First-principles data

Calculations on C9H9NO3S (No. 2) with r²SCAN+rVV10 yield a shear modulus G of 6.0 GPa, a Young's modulus of 15.7 GPa, a Poisson's ratio of 0.31, a density ρ of 1.62 g cm⁻³, a bulk modulus under hydrostatic loading of 12.3 GPa and a universal anisotropy index A^U of 2.8.

Calculations on Ir2RhV (No. 40) with r2SCAN yield a shear modulus G of 180 GPa, a Young's modulus of 456 GPa, a Poisson's ratio of 0.27, a density ρ of 16.4 g cm⁻³, a bulk modulus under hydrostatic loading of 326 GPa and a universal anisotropy index A^U of 0.15.

Calculations on Ag2TeSeS2 (No. 9) with r²SCAN+rVV10 yield a shear modulus G of 11.2 GPa, a Young's modulus of 29.4 GPa, a Poisson's ratio of 0.31, a density ρ of 5.73 g cm⁻³, a bulk modulus under hydrostatic loading of 20.1 GPa and a universal anisotropy index A^U of 2.3.

Calculations on Th2FeSe5 (No. 15) with r2SCAN yield a shear modulus G of 29.7 GPa, a Young's modulus of 78.6 GPa, a Poisson's ratio of 0.33, a density ρ of 7.70 g cm⁻³, a bulk modulus under hydrostatic loading of 73.9 GPa and a universal anisotropy index A^U of 0.68.